r2SCAN meta-GGA predicts that V5Re4S (Cmcm) has a volumetric mass density of 12.56 g/cc, a signed distance to the hull of all other phases (positive above) of 120 meV/atom, an E_coh per atom of 6.14 eV atom⁻¹ and a DOS at E_F of 0.51 per eV per atom.
r2SCAN meta-GGA gives Cu11Ga (Cmmm) a real part ε_1 of the complex permittivity for 633 nm light of -12 and an Im(ε) at 633 nm of 6.0.
DFT-LDA gives FeAu2Ag6 (C2/m) an electronic density of states near the Fermi level (within about 0.2 eV) of 0.662 states/eV per atom, a spin polarisation near the Fermi level of -57.45 % and a maximum atom-resolved spin moment of 2.910 μ_B.
r2SCAN+rVV10 gives Pmc21 ScAlN2(010) [wurtzite (10-10)] on P4/nmm BiOI(001) a work per unit area to separate the interface into two free surfaces of 0.461 J/m², a shortest nearest-neighbour distance across the interface of 3.11 Å and an interface dipole of -0.638 eV.
r2SCAN+rVV10 and r2SCAN gives MgZnTe2 (I-42d) a single-crystal elastic constant C11 of 60.6 GPa, a single-crystal elastic constant C12 of 37.3 GPa, a single-crystal elastic constant C13 of 37.7 GPa, a single-crystal elastic constant C33 of 57.7 GPa, a single-crystal elastic constant C44 of 24.9 GPa and a single-crystal elastic constant C66 of 23.4 GPa.
r2SCAN + spin-orbit coupling predicts that Rb3Cr(O2)4 (I-42m) has a net spin magnetization of 0.06 T.
r2SCAN+U gives double perovskite Y2NiMnO6 a manganese electric field gradient (V_zz) of 1.21 ×10²¹ V/m², a manganese electric field gradient (EFG) asymmetry parameter of 0.50, an absolute value of eQV_zz/h at the manganese nucleus of 9.68 MHz and a maximum manganese nuclear quadrupole resonance (NQR) frequency of 2.78 MHz.
r2SCAN+rVV10 gives Ba4Cu (Cmce) a product of resistivity and electron mean free path along the least favourable axis of 72.9 ×10⁻¹⁶ Ω m².